{"compound": "Cd₅OS₄", "space_group": "I-4m2", "system": "temperature: 900, bands: hse06, doping: 19", "method": "Boltzmann transport with scattering in proportion to the density of states (r2SCAN's bands fitted to HSE06's, with spin-orbit coupling)", "Seebeck coefficient at 900 K and an electron concentration of 10¹⁹ cm⁻³ (scattering rate proportional to the DOS) [uV/K]": -166, "thermopower at 900 K for 10¹⁹ cm⁻³ hole doping with a scattering rate proportional to the density of states [uV/K]": 479}